Computed values

formula	symmetry	case	method	electronic specific heat coefficient [mJ/(mol K²)]
Mn2Ti2CSi2	I4/mmm	-	PBEsol+DMFT	34.839
TiAgGa	Amm2	on the lattice of ScAgGa	PBEsol+DMFT	9.144
W3Al8	-	(100)-oriented film, thickness ≈ 13 Å, indexed as {320} in the underlying tetragonal cell, Ti substituted for the outermost Al	PBEsol+DMFT	10.92
LiPdAu	Imma	1 + 1 superlattice	PBEsol+DMFT	2.364